r2SCAN+rVV10 predicts that Ag2 Na2 Te4 Th1 in C2/m has a splitting of the top two valence bands of 0.43 eV.
r2SCAN+rVV10 gives Au1 Ga5 Te8 in P-42m a splitting of the top two valence bands of 0.00 eV.
r2SCAN+rVV10 predicts that In1 K3 La2 S6 in C2/m has a splitting of the top two valence bands of 0.00 eV.
DFT-r2SCAN gives Ag1 O2 Y1 in Pnma a splitting of the top two valence bands of 0.46 eV.
DFT-r2SCAN predicts that As1 B1 Ca1 F10 in Pnma has a splitting of the top two valence bands of 0.00 eV.
DFT-r2SCAN predicts that KAlGeO4 in P63 has a splitting of the top two valence bands of 0.00 eV.
r2SCAN+rVV10 gives Au1 Cl6 Cs2 I1 in I4/mmm a splitting of the top two valence bands of 1.40 eV.
r2SCAN+rVV10 predicts that Rb4PdP2S8 in P-1 has a splitting of the top two valence bands of 0.03 eV.
r2SCAN+rVV10 gives AgAsSe2 in P3m1 a splitting of the top two valence bands of 0.55 eV.
DFT-r2SCAN predicts that Na3 Rh3 S8 Ti1 in R-3m has a splitting of the top two valence bands of 0.16 eV.
r2SCAN+rVV10 gives C₁₆H₃₂In₂N₄ in P-1 a splitting of the top two valence bands of 0.13 eV.
r2SCAN+rVV10 predicts that Al2 Te5 in I4/m has a splitting of the top two valence bands of 0.23 eV.